orthorhombic Ba3ThSe5S2 (Imm2, orthorhombic), Th vacancy (V_Th), optimal growth conditions for forming the defect; r2SCAN+rVV10 with HSE06 band edges (remark: further charges may be stable); formation energy at the VBM for charge state +4: 3.02 eV; formation energy at the VBM for charge state +3: 2.84 eV; formation energy at the VBM for charge state +2: 2.70 eV; formation energy at the VBM for charge state +1: 3.04 eV; formation energy at the VBM for charge state 0: 3.75 eV; formation energy at the VBM for charge state -1: 4.68 eV
rhombohedral Sb2Te2S (R-3m, rhombohedral), Sb self-interstitial (Sb_i), optimal growth conditions for forming the defect; r2SCAN+rVV10 with HSE06 band edges (remark: further charges may be stable); formation energy at the VBM for charge state +3: 0.77 eV; formation energy at the VBM for charge state +2: 1.22 eV; formation energy at the VBM for charge state +1: 1.67 eV; formation energy at the VBM for charge state 0: 2.13 eV
tetragonal CsDyS4 (P4/nbm, tetragonal), Cs vacancy (V_Cs), optimal growth conditions for forming the defect; r2SCAN+rVV10 with HSE06 band edges; formation energy at the VBM for charge state 0: 0.56 eV; formation energy at the VBM for charge state -1: 0.65 eV
monoclinic GaAlTe3 (Cc, monoclinic), Ga vacancy (V_Ga), optimal growth conditions for forming the defect; r2SCAN+rVV10 with HSE06 band edges; formation energy at the VBM for charge state +1: 1.20 eV; formation energy at the VBM for charge state 0: 1.49 eV; formation energy at the VBM for charge state -1: 1.97 eV; formation energy at the VBM for charge state -2: 2.65 eV; formation energy at the VBM for charge state -3: 3.94 eV
orthorhombic lutetium molybdate, F replacing O (F_O), Wyckoff position 8d at (0.24, 0.32, 0.48), chemical potential limit that minimizes the defect formation energy; r2SCAN with HSE06 band edges (remark: further charges may be stable); formation energy at the VBM for charge state +1: -2.12 eV; formation energy at the VBM for charge state 0: 1.95 eV
CdIn4As4Se (R3m), Cr on In's site, site 3a at 0 0 0.4, in the growth that favours it most; r2SCAN+rVV10 with HSE06 band edges; formation energy at the VBM for charge state +1: 1.18 eV; formation energy at the VBM for charge state 0: 1.41 eV; formation energy at the VBM for charge state -1: 2.27 eV
monoclinic bismuth titanate, O self-interstitial (O_i), optimal growth conditions for forming the defect; r2SCAN with HSE06 band edges (remark: further charges may be stable); formation energy at the VBM for charge state 0: 1.92 eV; formation energy at the VBM for charge state -1: 4.07 eV; formation energy at the VBM for charge state -2: 5.65 eV
chalcopyrite BeGeN2, N vacancy (V_N), Δμ from equilibrium with the host's decomposition products; r2SCAN with HSE06 band edges; formation energy at the VBM for charge state +3: -0.22 eV; formation energy at the VBM for charge state +2: -0.28 eV; formation energy at the VBM for charge state +1: -0.30 eV; formation energy at the VBM for charge state 0: 2.83 eV; formation energy at the VBM for charge state -1: 6.66 eV; formation energy at the VBM for charge state -2: 11.81 eV
monoclinic BaTi5O11 (barium pentatitanate) (P21/c, monoclinic), K replacing Ba (K_Ba), optimal growth conditions for forming the defect; r2SCAN with HSE06 band edges; formation energy at the VBM for charge state +3: -1.73 eV; formation energy at the VBM for charge state -1: 2.92 eV
triclinic C20H10F2N2O2 (P-1, triclinic), H vacancy (V_H), 2i, frac. coords. 0.11 0.28 0.38, atomic μ fixed by the host's decomposition phases; r2SCAN+rVV10 with HSE06 band edges (remark: further charges may be stable); formation energy at the VBM for charge state 0: 2.19 eV; formation energy at the VBM for charge state -1: 5.09 eV
brannerite-type magnesium metavanadate, O vacancy (Vac_O), 4i site at (0.35, 0, 0.89), under the growth conditions most favorable for the defect; r2SCAN with HSE06 band edges (remark: further charges may be stable); formation energy at the VBM for charge state +2: -3.73 eV; formation energy at the VBM for charge state +1: -1.29 eV
TeSeO4 (Cc), Sb on Te's site, in the growth that favours it most; r2SCAN with HSE06 band edges (remark: further charges may be stable); formation energy at the VBM for charge state +1: -0.44 eV; formation energy at the VBM for charge state -1: 2.39 eV
CdIn4P4Se (R3m), P vacancy, site 3a at 0 0 0.05, in the growth that favours it most; r2SCAN+rVV10 with HSE06 band edges (remark: further charges may be stable); formation energy at the VBM for charge state +3: 0.66 eV; formation energy at the VBM for charge state +2: 1.08 eV; formation energy at the VBM for charge state +1: 0.96 eV; formation energy at the VBM for charge state 0: 1.99 eV; formation energy at the VBM for charge state -1: 2.98 eV
4H-aluminum nitride (P63mc, hexagonal), N self-interstitial (N_i), optimal growth conditions for forming the defect; r2SCAN with HSE06 band edges (remark: further charges may be stable); formation energy at the VBM for charge state +3: 2.70 eV; formation energy at the VBM for charge state +2: 2.87 eV; formation energy at the VBM for charge state +1: 3.53 eV; formation energy at the VBM for charge state 0: 5.84 eV; formation energy at the VBM for charge state -1: 8.62 eV; formation energy at the VBM for charge state -3: 19.33 eV
Cu2Al2Te3S (C2), Te vacancy, site 2a at 0 0.73 0, in the growth that favours it most; r2SCAN+rVV10 with HSE06 band edges (remark: further charges may be stable); formation energy at the VBM for charge state +2: 1.83 eV; formation energy at the VBM for charge state +1: 2.95 eV; formation energy at the VBM for charge state 0: 2.79 eV; formation energy at the VBM for charge state -1: 3.94 eV; formation energy at the VBM for charge state -2: 5.58 eV; formation energy at the VBM for charge state -3: 8.05 eV
monoclinic Zn2WO4 (C2/c, monoclinic), H at an interstitial site (H_i), optimal growth conditions for forming the defect; r2SCAN with HSE06 band edges; formation energy at the VBM for charge state +1: -0.07 eV; formation energy at the VBM for charge state -1: 2.46 eV
monoclinic YBiO4 (P2/c, monoclinic), Bi vacancy (V_Bi), Δμ from equilibrium with the host's decomposition products; r2SCAN with HSE06 band edges; formation energy at the VBM for charge state +3: -0.01 eV; formation energy at the VBM for charge state +2: 0.41 eV; formation energy at the VBM for charge state 0: 3.50 eV; formation energy at the VBM for charge state -1: 5.80 eV; formation energy at the VBM for charge state -2: 7.96 eV; formation energy at the VBM for charge state -3: 10.65 eV
monoclinic Pb2CuO(PO4)(SO4) (P21/m, monoclinic), O vacancy (V_O), 2e site (0.11, 0.25, 0.58), in equilibrium with the decomposition products of the host; r2SCAN with HSE06 band edges (remark: further charges may be stable); formation energy at the VBM for charge state +2: -1.06 eV
tetragonal BiF5 (bismuth pentafluoride) (I4/m, tetragonal), Zr replacing Bi (Zr_Bi), Δμ from equilibrium with the host's decomposition products; r2SCAN+rVV10 with HSE06 band edges; formation energy at the VBM for charge state +1: 0.52 eV; formation energy at the VBM for charge state 0: 1.72 eV; formation energy at the VBM for charge state -1: 4.51 eV
orthorhombic BaY2O4 (barium yttrium oxide) (Pnma, orthorhombic), K replacing Ba (K_Ba), optimal growth conditions for forming the defect; r2SCAN with HSE06 band edges; formation energy at the VBM for charge state +1: 0.91 eV; formation energy at the VBM for charge state 0: 1.19 eV; formation energy at the VBM for charge state -1: 1.94 eV
trigonal Sc4In2O9 (P-3c1, trigonal), H at an interstitial site (H_i), optimal growth conditions for forming the defect; r2SCAN with HSE06 band edges; formation energy at the VBM for charge state +1: -1.86 eV; formation energy at the VBM for charge state -1: 6.11 eV
Li5TaO5 (C2/m), Co on Li's site, site 4i at 0.29 0 0.15, in the growth that favours it most; r2SCAN with HSE06 band edges; formation energy at the VBM for charge state +4: -5.33 eV; formation energy at the VBM for charge state +3: -4.92 eV; formation energy at the VBM for charge state +2: -3.98 eV; formation energy at the VBM for charge state +1: -1.95 eV; formation energy at the VBM for charge state 0: 1.87 eV; formation energy at the VBM for charge state -1: 6.46 eV
tetragonal BaAl2Te4 (P4/nbm, tetragonal), Ba vacancy (V_Ba), optimal growth conditions for forming the defect; r2SCAN+rVV10 with HSE06 band edges; formation energy at the VBM for charge state 0: 2.16 eV; formation energy at the VBM for charge state -1: 2.41 eV; formation energy at the VBM for charge state -2: 3.12 eV
zinc blende aluminum phosphide, S replacing P (S_P), optimal growth conditions for forming the defect; r2SCAN with HSE06 band edges (remark: further charges may be stable); formation energy at the VBM for charge state +1: -1.31 eV; formation energy at the VBM for charge state 0: 0.93 eV